Computed values

At the HSE06 hybrid DFT level, monoclinic Mn1 O6 Sr2 W1 (P2₁/c) shows a calculated direct band gap of 3.10 eV and a calculated band gap with SOC of 3.02 eV.

According to r2SCAN meta-GGA, cubic Ag1 B1 C4 N4 (P4̄3m) has a formation energy relative to the convex hull of 585 meV/atom, a cohesion energy of 5.56 eV atom⁻¹ and a mass per unit volume of 1.95 g/cm³. In the lab, it shows a density of 1.964 g/cm³ (cubic, X-ray density).

According to r2SCAN meta-GGA, zincblende ZnSe (F4̄3m) has a dominant Raman mode frequency of 204 1/cm, an area percentage of the strongest Raman peak of 100 and a mean ε_∞ of 6.41. Measurements on ZnSe (F-43m) find an electronic permittivity of 5.7.

According to HSE06+D3, orthorhombic Ge1 P1 Se1 (Pnna) has a mean atomic volume of 22.7 Å³/atom.

According to r2SCAN+rVV10, orthorhombic C₆H₃OP (Pnma) has a band gap pressure coefficient of -123 meV/GPa, a calculated derivative of the band gap with respect to ln V of 1.32 eV, a calculated direct-gap volume deformation potential a_V of 1.32 eV and a hydrostatic bulk modulus of 10.8 GPa.

At the r2SCAN meta-GGA level, CsRbIn2I4 (C2) shows a mean atomic volume of 49.7 Å³/atom.

At the r2SCAN meta-GGA level, MgZn (Pm-3m) shows a L* value of 92, a redness (a*) of 9, a colour coordinate b* of 1 and a C*_ab of 10.

At the PBEsol+DMFT level, monoclinic Cu4 Ni1 S7 Si2 (C2) (pressurized to 1.5 GPa) shows a largest persistent d-electron local moment in the paramagnet of 0.768 μ_B and a largest equal-time local magnetic moment of any d shell of 1.068 μ_B.

According to r2SCAN meta-GGA, a Lu₃Si₅ contact on Si(110), with Li segregation has a specific interface energy γ_i of 0.60 J m-2.

According to r2SCAN meta-GGA, orthorhombic Fe1 Ni4 Pt3 (Immm) has a density of states at the Fermi level with spin-orbit coupling of 0.82 per eV per atom and a cohesive energy including spin-orbit coupling of 4.96 eV atom⁻¹.

At the r2SCAN+rVV10 with HSE06 band edges level, the HgCdTe₂(100) [zincblende (110)]/Zr₃GeO₈(101) heterojunction shows a valence band lineup (HgCdTe₂ measured from Zr₃GeO₈) of 2.91 eV and a conduction band lineup (HgCdTe₂ measured from Zr₃GeO₈) of -2.37 eV.

According to r2SCAN+rVV10 with HSE06 band edges, Y₂C(101̄4) deposited on monoclinic HfZrO₄(001) [ferroelectric hafnia (100)] (remark: this method failed a lab check: a barrier's change between two metals on one substrate) has an n-type SBH of 1.08 eV and a p-type SBH of 4.64 eV.